First-principles data

We ran r²SCAN on MgMo2O4 in #119 and found that its net spin moment is 0.00 μB per atom.
We ran r²SCAN on Nb3Mn4B7 in Cmcm and found that its net spin moment is 0.49 μB per atom.
We ran r²SCAN on NbVCo2 in #123 and found that its net spin moment is 0.96 μB per atom.
When Na3PuO4 in #69 is calculated with AM05+U, the net spin moment is 0.38 μB per atom.
We ran r²SCAN on Sr4TiTa3O12 in #65 and found that its net spin moment is 0.00 μB per atom.
When Gd2GeO5 in #62 is calculated with r²SCAN, the net spin moment is 0.44 μB per atom.
When Sc2Al in P63/mmc is calculated with BEEF-vdW, the net spin moment is 0.09 μB per atom.
When B2CO in Amm2 is calculated with r²SCAN, the net spin moment is 0.00 μB per atom.
We ran r²SCAN on BaIrTeO6 in #149 and found that its net spin moment is 0.11 μB per atom.
When Fe2PdPt9 in #123 is calculated with r²SCAN, the net spin moment is 0.84 μB per atom.
We ran r²SCAN on Li3CeS3 in #148 and found that its net spin moment is 0.14 μB per atom.
We ran r²SCAN on Li2CdGe in #225 and found that its net spin moment is 0.00 μB per atom.